{"formula": "CdHg3S2Te2 (11-20)", "sg": "R3m, no. 160", "case": "10.9 Å thick film", "xc": "HISS", "CBM depth below vacuum [eV]": 4.45}
{"formula": "ZnBeSe2 (110)", "sg": "Pmc2_1, no. 26", "case": "outermost layer ZnBeSe2, subsurface ZnBeSe2, from the bulk band edges", "xc": "HSE06", "CBM depth below vacuum [eV]": 2.74}
{"formula": "AgInTeS (010)", "sg": "Cc, no. 9", "case": "outermost layer Ag, subsurface InTeS, from the bulk band edges", "xc": "HSE06", "CBM depth below vacuum [eV]": 4.64}
{"formula": "CdIn4P4Se (11-20)", "sg": "R3m, no. 160", "case": "outermost layer CdIn4P4Se, subsurface CdIn4P4Se, from the bulk band edges", "xc": "r2SCAN+rVV10", "CBM depth below vacuum [eV]": 4.53}
{"formula": "delta-strontium metasilicate (011)", "case": "outermost layer O, subsurface Sr, from the bulk band edges", "xc": "HSE06", "CBM depth below vacuum [eV]": 1.08}
{"formula": "YZnPO (0001)", "sg": "R-3m, no. 166", "case": "outermost layer Zn, subsurface P, from the bulk band edges", "xc": "r²SCAN", "CBM depth below vacuum [eV]": 2.83}
{"formula": "ordered Cd0.25Zn0.75S (010)", "sg": "Cm, no. 8", "case": "3.9 Å thick film", "xc": "HSE06", "CBM depth below vacuum [eV]": 3.01}
{"formula": "BiIrS (110)", "sg": "P2_13, no. 198", "case": "outermost layer S, subsurface Ir, from the bulk band edges", "xc": "r²SCAN", "CBM depth below vacuum [eV]": 4.08}
{"formula": "Mg2Zn3S4Se", "sg": "Imm2", "case": "(100) surface, 7.8 Å film", "xc": "PBEsol", "CBM depth below vacuum [eV]": 3.57}
{"formula": "WOF3 (001)", "sg": "P2_12_12_1, no. 19", "case": "outermost layer half a layer of F, subsurface W, OF, OF, W, 4 F and W, from the bulk band edges", "xc": "HSE06", "CBM depth below vacuum [eV]": 6.35}
{"formula": "CdHg2Se2Te (100)", "sg": "Cmc2_1, no. 36", "case": "6.6 Å thick film", "xc": "LDA", "CBM depth below vacuum [eV]": 4.24}
{"formula": "AgTiF6 (10-1)", "sg": "P-1, no. 2", "case": "outermost layer half a layer of Ag, subsurface F, from the bulk band edges", "xc": "HSE06", "CBM depth below vacuum [eV]": 7.16}
{"formula": "Na3Th(PO4)(P2O7)", "sg": "P-1, no. 2", "case": "(001) facet, outermost layer half a layer of O, subsurface Na, from the bulk band edges", "xc": "HSE06", "CBM depth below vacuum [eV]": 1.24}
{"formula": "VP2O7 (001)", "sg": "P2_1, no. 4", "case": "outermost layer O (out of PO2), subsurface PO (out of PO2) and O, from the bulk band edges", "xc": "HSE06", "CBM depth below vacuum [eV]": 7.53}
{"formula": "AsSeCl", "sg": "P3m1", "case": "sheet, 2 layers", "xc": "mTASK", "remark": "doubtful", "CBM depth below vacuum [eV]": 3.31}
{"formula": "CdZnTeSe (010)", "sg": "Cc, no. 9", "case": "outermost layer CdTe, subsurface ZnSe, from the bulk band edges", "xc": "HSE06", "CBM depth below vacuum [eV]": 4.09}
{"formula": "Ba2ZnS3 (100)", "sg": "Pnma, no. 62", "case": "outermost layer half a layer of Ba, subsurface S, from the bulk band edges", "xc": "HSE06", "CBM depth below vacuum [eV]": 2.05}
{"formula": "ordered In0.5Al0.5P (100)", "sg": "P-4m2, no. 115", "case": "outermost layer InP, subsurface AlP, from the bulk band edges", "xc": "HSE06", "CBM depth below vacuum [eV]": 3.44}
{"formula": "Sr2MgH6 (0001)", "sg": "P-3m1, no. 164", "case": "outermost layer Sr, subsurface 3 H, from the bulk band edges", "xc": "HSE06", "CBM depth below vacuum [eV]": 0.44}
{"formula": "Cu2CdSnSeS3 (20-1)", "sg": "Cm, no. 8", "case": "outermost layer CdSnS2, subsurface Cu2SeS, from the bulk band edges", "xc": "r²SCAN", "CBM depth below vacuum [eV]": 4.97}
{"formula": "SrHfV2O8 (11-2)", "sg": "C2/m, no. 12", "case": "outermost layer O, subsurface O, from the bulk band edges", "xc": "r²SCAN", "CBM depth below vacuum [eV]": 4.48}
{"formula": "CaGa2S4", "sg": "Fddd", "case": "(001) surface, ending in half a plane of Ca over S, Ga2S2, S, Ca and S, from the bulk band edges", "xc": "r²SCAN", "CBM depth below vacuum [eV]": 1.76}
{"formula": "Sr3CaCu4O8", "sg": "Pmmm", "case": "(001) surface, ending in SrO over CuO, SrO, CuO and CaO, from the bulk band edges", "xc": "HSE06", "CBM depth below vacuum [eV]": 1.54}
{"formula": "RbSiH3 (silyl rubidium)", "sg": "P2_1/m, no. 11", "case": "(110) facet, 14.0 Å thick film", "xc": "HISS+SOC", "CBM depth below vacuum [eV]": 1.44}